DFT results

Ga3Ag8Ca3 (space group Immm); DFT (r2SCAN); intensity reflection coefficient at 450 nm: 73 %; intensity reflection coefficient at 550 nm: 74 %; intensity reflection coefficient at 633 nm: 77 %; intensity reflection coefficient at 650 nm: 78 %
La4RhIn3 (space group P4/mmm); DFT (r2SCAN); intensity reflection coefficient at 450 nm: 54 %; intensity reflection coefficient at 550 nm: 57 %; intensity reflection coefficient at 633 nm: 57 %; intensity reflection coefficient at 650 nm: 57 %
Al4CuY3 (space group Pmmn); DFT (r2SCAN); intensity reflection coefficient at 450 nm: 49 %; intensity reflection coefficient at 550 nm: 53 %; intensity reflection coefficient at 633 nm: 55 %; intensity reflection coefficient at 650 nm: 56 %
ordered Hf0.75Ti0.25P (space group P3m1); DFT (r2SCAN); intensity reflection coefficient at 450 nm: 42 %; intensity reflection coefficient at 550 nm: 50 %; intensity reflection coefficient at 633 nm: 54 %; intensity reflection coefficient at 650 nm: 54 %
YPtAu (space group I4mm); DFT (r2SCAN); intensity reflection coefficient at 450 nm: 40 %; intensity reflection coefficient at 550 nm: 44 %; intensity reflection coefficient at 633 nm: 53 %; intensity reflection coefficient at 650 nm: 54 %
Zn2AgMg6 (space group P-3m1); DFT (r2SCAN); intensity reflection coefficient at 450 nm: 85 %; intensity reflection coefficient at 550 nm: 87 %; intensity reflection coefficient at 633 nm: 84 %; intensity reflection coefficient at 650 nm: 84 %
Y4PdGe3 (space group Pmm2); DFT (r2SCAN); intensity reflection coefficient at 450 nm: 41 %; intensity reflection coefficient at 550 nm: 43 %; intensity reflection coefficient at 633 nm: 48 %; intensity reflection coefficient at 650 nm: 48 %
Au4Pd2Y (space group I4/mmm); DFT (r2SCAN); intensity reflection coefficient at 450 nm: 53 %; intensity reflection coefficient at 550 nm: 52 %; intensity reflection coefficient at 633 nm: 59 %; intensity reflection coefficient at 650 nm: 61 %